DFT results

## Sr2Au4Zn2Ga (I4/mmm, no. 139)
r2SCAN meta-GGA results
hull distance: 112 meV/atom
crystal binding energy relative to isolated atoms: 3.07 eV per atom
density of states at the Fermi energy: 0.36 per eV per atom
band-structure Sommerfeld coefficient γ_band: 7.74 mJ/(mol K²)
ρ: 9.73 g/cm^3
formation enthalpy with spin-orbit coupling: -0.505 eV per atom

## AgCu2F4 (C2/c, no. 15)
r2SCAN meta-GGA results
hull distance: 129 meV/atom
crystal binding energy relative to isolated atoms: 3.47 eV per atom
density of states at the Fermi energy: 0.53 per eV per atom
band-structure Sommerfeld coefficient γ_band: 8.75 mJ/(mol K²)
ρ: 5.91 g/cm^3